Simulation summary

Calculations on CaLaGa (P63/mmc) with r2SCAN yield a solar absorptivity of the opaque material of 45 %, a visible light transmittance of a 10 nm film of 22 %, a width of the photon-energy range with hyperbolic dispersion of 0.00 eV and an average imaginary part of the interband relative permittivity (800–2500 nm) of 28.
Calculations on NaAtO2F2 (Cmcm) with r2SCAN yield an effective hole mass along the crystallographic c axis of 0.80 mₑ and an a-axis hole mass m_h,a of 23 mₑ.
Calculations on K2PbCl6 (P-3m1) with mBEEF yield an atomic volume of 29.8 Å3/atom.
Calculations on C12H44Cl12In2N6O4 (P-1) with r2SCAN+rVV10 yield an atomic volume of 10.8 Å3/atom.
Calculations on matlockite-type EuIF with r2SCAN+rVV10 yield an energy separation to the next valence band of the same spin of 0.00 eV.
With HSE06, corrected for spin-orbit coupling, we obtain for Bi2I4O13 (P212121) an enthalpy of formation of -0.40 eV/atom.
With dielectric-dependent PBE0, we obtain for the a-Dy0.7Hf0.3O1.65/ML MoS2 interface (remark: a learned potential made the glass; this method failed its lab check; 4f levels left out) a theoretical insulator band gap of 5.870 eV.
With HSE06, we obtain for AgBiSCl2 (Cmcm) a theoretical minimum vertical gap between the valence and conduction bands of 1.96 eV, a theoretical band gap including spin-orbit coupling of 1.55 eV and a theoretical smallest direct gap including spin–orbit coupling (SOC) of 1.55 eV.
Calculations on CuZn2Ga8 (C2/m) with r2SCAN yield a zz component of the Cu electric-field-gradient tensor in its principal axis system of -0.80 ×10²¹ V/m², a copper electric field gradient (EFG) asymmetry parameter of 0.27, a magnitude of C_Q(Cu) of 4.24 MHz, a highest Cu NQR frequency of 2.14 MHz, a zz component of the Zn electric-field-gradient tensor in its principal axis system of 4.41 ×10²¹ V/m² and a zinc electric field gradient (EFG) asymmetry parameter of 0.39.
Calculations on Ba3Sn2S7 (P21/c) with r2SCAN+rVV10 yield a bulk modulus −V(∂P/∂V) of 33.5 GPa.
Calculations on YB2C2 (P4/mbm) with r2SCAN yield a width of the photon-energy range with hyperbolic dispersion of 0.13 eV and an average imaginary part of the interband relative permittivity (800–2500 nm) of 7.2.
With r2SCAN, we obtain for Ti2Nb2N3 (I4/mmm) (lattice fixed to that of Ti2Mo2N3) an average distance from each atom to its closest neighbor of 2.066 Å and an average Nb-site bond length (4 nearest neighbors) of 2.102 Å.
With r2SCAN+rVV10, we obtain for C11H17Cl3O4 (P21) a theoretical minimum vertical gap between the valence and conduction bands of 4.41 eV.
With r2SCAN, we obtain for SiPN3 (Cc) a phonon free energy at 50 K of 118 meV per atom, a phonon free energy at 100 K of 117 meV per atom, a phonon free energy at 200 K of 114 meV per atom, a phonon free energy at 298 K of 107 meV per atom, a phonon free energy at 600 K of 58 meV per atom and a phonon free energy at 1000 K of -55 meV per atom.
Calculations on KLiPaCl6 (P-31c) with r2SCAN+rVV10 shifted to the HSE06 gap yield a photon energy at which the direct absorption coefficient reaches 1 μm⁻¹ of 4.86 eV, a theoretical onset–gap separation (E_onset − E_gap) of 1.39 eV, a photon energy at which the direct absorption coefficient reaches 10 μm⁻¹ of 5.02 eV, a coefficient of direct absorption for 589 nm light of 0.00 per μm and a maximum theoretical PV efficiency for a 0.5-micrometer-thick absorber (direct absorption only) of 0.2 %.
Calculations on Be2TeS (I-42d) with r2SCAN+rVV10 yield a K_0 of 77 GPa.
With r2SCAN, we obtain for Ba2YbCu4O8 (Cmmm) an average QTAIM charge of Ba of 1.57 e, an average QTAIM charge of Yb of 2.13 e, an average QTAIM charge of Cu of 1.11 e and an average QTAIM charge of O of -1.21 e.
With r2SCAN, we obtain for TiRhSb (F-43m) (on the lattice of TiRhBi) an average distance from each atom to its closest neighbor of 2.701 Å and an average Sb-site bond length (4 nearest neighbors) of 2.701 Å.
Calculations on the N self-interstitial (N_i) in orthorhombic tantalum(V) nitride with DD-RSH-CAM yield a (+1/0) level relative to the valence band maximum of 1.28 eV, a (+1/0) level's depth below the conduction band minimum of 1.07 eV, a (0/-1) level relative to the valence band maximum of 2.14 eV and a (0/-1) level's depth below the conduction band minimum of 0.22 eV.
With r2SCAN, we obtain for orthorhombic Gd2TiO5 an average linear coefficient of thermal expansion (CTE) at 1000 K of 8.9 10⁻⁶/K and an average linear coefficient of thermal expansion (CTE) at 1300 K of 9.0 10⁻⁶/K.
With PBEsol, we obtain for ZrTi4Ir (C2/m) an atomic volume of 16.6 Å3/atom.
Calculations on Cs2LiVO4 (Cmc21) (for T = 300 K) with r2SCAN yield a cubic force at classical thermal amplitudes (% of harmonic) of 17, a % of heat-carrying phonon scattering from 4ph processes of 17 and a percentage contribution of tunneling to thermal conductivity of 20.
Calculations on BaAu2F12 (P-43m) with r2SCAN yield a Bader volume averaged over Ba sites of 27.2 Å3, a Bader volume averaged over Au sites of 11.5 Å3 and a Bader volume averaged over F sites of 15.8 Å3.
With the bands' velocities (r2SCAN, with PBEsol's spin-orbit correction), we obtain for tungsten aluminum boride (WAlB) (Cmcm) a bare plasma frequency from the r2SCAN functional, after any correction for spin-orbit effects of 3.17 eV.